DFT results

HoMoB$_{4}$ in Pbam by AMSET (on r2SCAN's bands) -> electron mobility (μ$_{e}$) of the cell's absorber 364.9 cm2/V·s, μ$_{p}$ in the cell 431.1 cm2/V·s
Sr$_{2}$Sn in Pnma by AMSET (on r2SCAN's bands) -> electron mobility (μ$_{e}$) of the cell's absorber 143.9 cm2/V·s, μ$_{p}$ in the cell 41.9 cm2/V·s
MgHgS$_{2}$ in Pmn2$_{1}$ by AMSET (on r2SCAN's bands) -> electron mobility (μ$_{e}$) of the cell's absorber 97.0 cm2/V·s, μ$_{p}$ in the cell 11.9 cm2/V·s